Task: estimate the DFT-r2SCAN result for a (01-18)-oriented ordered LaTe0.75S0.25 surface (R-3m, no. 166) (remark: on (01−18), next to La).
Answer: r2SCAN E_act for H2_ads dissociation 0.52 eV, kinetic barrier to dissociative adsorption of H2 gas with the r2SCAN meta-GGA 0.394 eV, final-state energy for H2 dissociation onto adjacent sites (r2SCAN) -0.49 eV and energy of the H2 dissociation transition state with the r2SCAN functional 0.39 eV

Task: estimate the DFT-HSE06 result for MgNiSi (I4/mmm, no. 139).
Answer: calculated energy gap 0.0 eV

Q: What does DFT-PBEsol give for anti-NiAs-type RhB?
A: The formation energy per atom is -0.4 eV/atom.

Q: What does r²SCAN+rVV10 give for Rb3NaU3Se8 (C2/m)?
A: The 4p orbital population per Rb atom (occupied states) is 6.0, the band center ε_4p − E_VBM of occupied Rb states is -11.45 eV, the 6d orbital population per U atom (occupied states) is 2.3, the 5f orbital population per U atom (occupied states) is 2.9, the band center ε_5f − E_VBM of occupied U states is -0.87 eV and the 4p orbital population per Se atom (occupied states) is 4.6.

Task: estimate the DFT-r2SCAN result for La2NiCuC (P4/mmm, no. 123).
Answer: position of the reflectivity dip 660 nm and reflectance R(λ_dip) 48 %

Task: estimate the DFT-r2SCAN result for Np3Se4 (I-43d, no. 220).
Answer: theoretical density 9.72 g/cm³

Q: What does r²SCAN with HSE06 band edges give for the F_O defect in ScAlTeO6 (P-31c, no. 163) (under the most favorable growth conditions for the defect) (remark: further charges may be stable)?
A: The defect formation energy at mid-gap is 0.86 eV.

Task: estimate the DFT-PBEsol result for a (10-10)-oriented MnAl6Si2 surface (P-62m, no. 189) (11.8 Å slab).
Answer: work function Φ 3.8 eV

Q: What does DFT-HSE06 give for K2NiNp3O12 (C2/m, no. 12)?
A: The calculated energy gap is 2.7 eV.

Task: estimate the DFT-PBEsol result for rock-salt TiC (Fm-3m) (+1.5% uniaxial strain along [001]).
Answer: resistivity ρ at 300 K 13 uOhm cm
In experiments on unstrained TiC (cubic, Fm-3m), the resistivity is 52.5 μΩ cm.

Q: What does DFT-r2SCAN give for TiPdAgIn (F-43m)?
A: The unscreened free-carrier plasma energy ħω_p is 3.28 eV, the lowest volume plasmon energy Ep is 11.99 eV, the fraction of incident sunlight absorbed by an opaque specimen is 49 %, the daylight transmission at 10 nm thickness is 30 % and the mean interband ε″ (800–2500 nm) is 31.

Task: estimate the DFT-r2SCAN result for Sc4MgPd5 (P4/mmm).
Answer: 3d orbital population per Sc atom (occupied states) 1.7, EF-referenced center of mass of the occupied Sc 3d partial DOS -2.48 eV, 4d orbital population per Pd atom (occupied states) 9.4 and EF-referenced center of mass of the occupied Pd 4d partial DOS -3.62 eV

Q: What does r²SCAN+rVV10 give for OsC3O3I2 (C2/m, no. 12)?
A: The 5p orbital population per I atom (occupied states) is 5.3 and the band center ε_5p − E_VBM of occupied I states is -1.49 eV.

Task: estimate the DFT-r2SCAN result for TaMoN (P4/nmm, no. 129).
Answer: rms displacement of Ta along c at 298 K 0.050 Å, rms vibrational amplitude of tantalum in a direction perpendicular to c at 298 K 0.048 Å, rms displacement of Mo along c at 298 K 0.046 Å, rms vibrational amplitude of molybdenum in a direction perpendicular to c at 298 K 0.045 Å, rms displacement of N along c at 298 K 0.058 Å and rms vibrational amplitude of nitrogen in a direction perpendicular to c at 298 K 0.058 Å

Task: estimate the r²SCAN+rVV10 result for K9Fe2S7 (P2_13, no. 198).
Answer: distance between the nearest iron and sulfur atoms 2.23 Å and distance between the nearest potassium and sulfur atoms 3.03 Å

Q: What does DFT-r2SCAN give for Ba3TiMoO8 (R3m, no. 160)?
A: The n-type DOS effective mass is 14 m₀, the conduction-band effective DOS at room temperature is 1.3e+21 per cm³, the energy distance from the lowest conduction band to the next is 0.00 eV, the valence-band hole effective mass is 11 m₀, the valence band DOS mass is 24 m₀ and the effective density of states for holes at room temperature is 3e+21 per cm³.

Task: estimate the r²SCAN shifted to the HSE06 gap with spin–orbit coupling result for C12H36AgBiI12N4 (P-1).
Answer: long-wavelength refractive index 2.09, ε∞ 4.38, index of refraction at 589 nm 2.44, long-wavelength birefringence 0.093, birefringence at 589 nm 0.277 and direct optical absorption onset E_onset at 1 μm⁻¹ 2.07 eV

Task: estimate the DFT-HSE06 result for CaV(CO3)2 (R-3, no. 148).
Answer: ε∞ 2.89, RI 1.70, optical anisotropy Δn 0.206, sub-bandgap reflectance 0.067 and electronic polarizability 10.1 Å³ per formula unit

Q: What does DFT-r2SCAN give for CuAuAl2O4 (P-6m2, no. 187)?
A: The incompressibility is 192 GPa.

Task: estimate the DFT-r2SCAN result for NiCo8S8 (Fm-3m).
Answer: net spin moment 0.0 μB per atom

Task: estimate the DFT-r2SCAN result for KBS4O12Cl4 (Cc).
Answer: frequency of the strongest IR mode 935 cm^-1, maximum IR mode intensity 1275 km/mol, IR intensity summed over all modes 10331 km/mol and maximum polar-mode LO frequency ωLO 1419 cm^-1

Task: estimate the DFT-HSE06 result for Er2CdS4 (Fd-3m) (remark: 4f levels left out).
Answer: calculated energy gap 2.1 eV
When Er2CdS4 (Fd-3m) is measured, the band gap is 1.8 eV (spinel).

Task: estimate the DFT (LDA) result for HfNbNiSi2 (C2/m, no. 12).
Answer: density of electronic states g(E) within roughly 0.4 eV on either side of the Fermi level 0.512 states/eV per atom

Task: estimate the r²SCAN+rVV10 result for single-layer MoTe2 with a Mg(OH)2(0001) overlayer (remark: an idealized interface; this method failed its lab check).
Answer: inverse interfacial capacitance density in the optical limit 9.4 m²/F and additional equivalent oxide thickness (EOT) with clamped ions 3.2 Å